compound; symmetry; functional; remark; result
Ag2Mg2TeO6; C2/m; r2SCAN+SOC; -; undoped thermopower S at 900 K with relaxation time inversely proportional to the DOS -901 μV K⁻¹
chalcopyrite ZnSnP2; I-42d; r2SCAN+SOC; -; undoped thermopower S at 900 K with relaxation time inversely proportional to the DOS -649 μV K⁻¹
Cu3Au-type TiPt3; -; r2SCAN+SOC; The undoped crystal's own electrons and holes change the coefficient by 10 μV/K or more up to 10²¹ per cm³ at 300 K, up to 10²¹ at 600 K and up to 10²¹ at 900 K, and the second set's often at heavier doping and lower temperature too. Those values, of which some even have their sign reversed, hang on the overlap, and on giving electrons and holes the same relaxation time. HSE06 gives these bands no gap; "undoped thermopower S at 300 K with relaxation time inversely proportional to the DOS -4 μV K⁻¹; undoped thermopower S at 600 K with relaxation time inversely proportional to the DOS 5 μV K⁻¹; undoped thermopower S at 900 K with relaxation time inversely proportional to the DOS 15 μV K⁻¹"
TlP5; Pmc21; r2SCAN+SOC; The undoped crystal's own electrons and holes change the coefficient by 10 μV/K or more up to 10¹⁸ per cm³ at 900 K, and the second set's often at heavier doping and lower temperature too. Those values hang on the gap, and on giving electrons and holes the same relaxation time. r2SCAN usually makes a gap too narrow. HSE06 gives these bands a gap of 1.67 eV; undoped thermopower S at 900 K with relaxation time inversely proportional to the DOS -562 μV K⁻¹
tetragonal MgGaAlTe4; #82; HSE06+SOC; -; undoped thermopower S at 900 K with relaxation time inversely proportional to the DOS -930 μV K⁻¹
CdIn4As4Se; R3m; r2SCAN+SOC; The undoped crystal's own electrons and holes change the coefficient by 10 μV/K or more up to 10¹⁸ per cm³ at 300 K, up to 10¹⁹ at 600 K and up to 10²⁰ at 900 K, and the second set's often at heavier doping and lower temperature too. Those values, of which some even have their sign reversed, hang on the gap, and on giving electrons and holes the same relaxation time. r2SCAN usually makes a gap too narrow. HSE06 gives these bands a gap of 0.35 eV; "undoped thermopower S at 300 K with relaxation time inversely proportional to the DOS -98 μV K⁻¹; undoped thermopower S at 600 K with relaxation time inversely proportional to the DOS -55 μV K⁻¹; undoped thermopower S at 900 K with relaxation time inversely proportional to the DOS -46 μV K⁻¹"
tetragonal Sr2AgCuO4; #123; r2SCAN+SOC; The undoped crystal's own electrons and holes change the coefficient by 10 μV/K or more up to 10²¹ per cm³ at 300 K, up to 10²¹ at 600 K and up to 10²¹ at 900 K, and the second set's often at heavier doping and lower temperature too. Those values hang on the overlap, and on giving electrons and holes the same relaxation time. r2SCAN can close a real gap. HSE06 gives these bands no gap; "undoped thermopower S at 300 K with relaxation time inversely proportional to the DOS 6 μV K⁻¹; undoped thermopower S at 600 K with relaxation time inversely proportional to the DOS 9 μV K⁻¹; undoped thermopower S at 900 K with relaxation time inversely proportional to the DOS 5 μV K⁻¹"
2H-molybdenum diselenide; -; r2SCAN+SOC; The undoped crystal's own electrons and holes change the coefficient by 10 μV/K or more up to 10¹⁸ per cm³ at 900 K, and the second set's often at heavier doping and lower temperature too. Those values hang on the gap, and on giving electrons and holes the same relaxation time. r2SCAN usually makes a gap too narrow. HSE06 gives these bands a gap of 1.46 eV; "undoped thermopower S at 600 K with relaxation time inversely proportional to the DOS 650 μV K⁻¹; undoped thermopower S at 900 K with relaxation time inversely proportional to the DOS 469 μV K⁻¹"
orthorhombic nickel monophosphide (NiP); #61; r2SCAN+SOC; The undoped crystal's own electrons and holes change the coefficient by 10 μV/K or more up to 10²¹ per cm³ at 300 K, up to 10²¹ at 600 K and up to 10²¹ at 900 K, and the second set's often at heavier doping and lower temperature too. Those values, of which some even have their sign reversed, hang on the overlap, and on giving electrons and holes the same relaxation time. r2SCAN can close a real gap. HSE06 gives these bands no gap; "undoped thermopower S at 300 K with relaxation time inversely proportional to the DOS -18 μV K⁻¹; undoped thermopower S at 600 K with relaxation time inversely proportional to the DOS -29 μV K⁻¹; undoped thermopower S at 900 K with relaxation time inversely proportional to the DOS -32 μV K⁻¹"
tetragonal Rb2PdI2Br4; #139; HSE06+SOC; -; "undoped thermopower S at 600 K with relaxation time inversely proportional to the DOS -730 μV K⁻¹; undoped thermopower S at 900 K with relaxation time inversely proportional to the DOS -518 μV K⁻¹"
tetragonal ordered ZnTe0.25Se0.5S0.25; #121; r2SCAN+SOC; -; undoped thermopower S at 900 K with relaxation time inversely proportional to the DOS -988 μV K⁻¹
cubic ordered Hg0.25Cd0.75Se; #215; r2SCAN+SOC; The undoped crystal's own electrons and holes change the coefficient by 10 μV/K or more up to 10¹⁸ per cm³ at 600 K and up to 10¹⁹ at 900 K, and the second set's often at heavier doping and lower temperature too. Those values, of which some even have their sign reversed, hang on the gap, and on giving electrons and holes the same relaxation time. r2SCAN usually makes a gap too narrow. HSE06 gives these bands a gap of 0.94 eV; "undoped thermopower S at 300 K with relaxation time inversely proportional to the DOS -800 μV K⁻¹; undoped thermopower S at 600 K with relaxation time inversely proportional to the DOS -381 μV K⁻¹; undoped thermopower S at 900 K with relaxation time inversely proportional to the DOS -243 μV K⁻¹"
monoclinic BaAg2SiTe3S; #8; r2SCAN+SOC; The undoped crystal's own electrons and holes change the coefficient by 10 μV/K or more up to 10¹⁸ per cm³ at 900 K, and the second set's often at heavier doping and lower temperature too. Those values hang on the gap, and on giving electrons and holes the same relaxation time. r2SCAN usually makes a gap too narrow. HSE06 gives these bands a gap of 1.28 eV; "undoped thermopower S at 600 K with relaxation time inversely proportional to the DOS 111 μV K⁻¹; undoped thermopower S at 900 K with relaxation time inversely proportional to the DOS 78 μV K⁻¹"
hexagonal BaAgSb; #194; r2SCAN+SOC; The undoped crystal's own electrons and holes change the coefficient by 10 μV/K or more up to 10¹⁸ per cm³ at 300 K, up to 10¹⁹ at 600 K and up to 10¹⁹ at 900 K, and the second set's often at heavier doping and lower temperature too. Those values hang on the gap, and on giving electrons and holes the same relaxation time. r2SCAN usually makes a gap too narrow. HSE06 gives these bands a gap of 0.33 eV; "undoped thermopower S at 300 K with relaxation time inversely proportional to the DOS 225 μV K⁻¹; undoped thermopower S at 600 K with relaxation time inversely proportional to the DOS 128 μV K⁻¹; undoped thermopower S at 900 K with relaxation time inversely proportional to the DOS 95 μV K⁻¹"
Sr8P5F; I-4; r2SCAN+SOC; -; undoped thermopower S at 900 K with relaxation time inversely proportional to the DOS -706 μV K⁻¹
LaYO2; R-3m; r2SCAN+SOC; The undoped crystal's own electrons and holes change the coefficient by 10 μV/K or more up to 10²⁰ per cm³ at 300 K, up to 10²¹ at 600 K and up to 10²¹ at 900 K, and the second set's often at heavier doping and lower temperature too. Those values, of which some even have their sign reversed, hang on the overlap, and on giving electrons and holes the same relaxation time. r2SCAN can close a real gap. HSE06 gives these bands no gap; "undoped thermopower S at 300 K with relaxation time inversely proportional to the DOS -17 μV K⁻¹; undoped thermopower S at 600 K with relaxation time inversely proportional to the DOS 7 μV K⁻¹; undoped thermopower S at 900 K with relaxation time inversely proportional to the DOS 30 μV K⁻¹"